- Ni₃Sc₄ (space group C2/m): r²SCAN permittivity at 633 nm (ε1) 0.17, permittivity at 633 nm (ε2) 16
- Ag₃La₂ (space group I4/mmm): r²SCAN permittivity at 633 nm (ε1) -5.1, permittivity at 633 nm (ε2) 17
- Zn₅Ag₇ (space group C2/m): r²SCAN permittivity at 633 nm (ε1) -17, permittivity at 633 nm (ε2) 9.1
- Ga₄Zn₃CuCa₂ (space group P4̄m2): r²SCAN permittivity at 633 nm (ε1) -13, permittivity at 633 nm (ε2) 14
- Sn₆Au₄Sr (space group I4̄2m): r²SCAN permittivity at 633 nm (ε1) -13, permittivity at 633 nm (ε2) 27
- Ag₃Ti₂ (space group P4/nmm): r²SCAN permittivity at 633 nm (ε1) -3.1, permittivity at 633 nm (ε2) 21
- Ru₅WSi₄ (space group P4/mmm): r²SCAN permittivity at 633 nm (ε1) 11, permittivity at 633 nm (ε2) 17
- Rh₆Sr₂P₅ (space group I4/mmm): r²SCAN permittivity at 633 nm (ε1) 0.82, permittivity at 633 nm (ε2) 14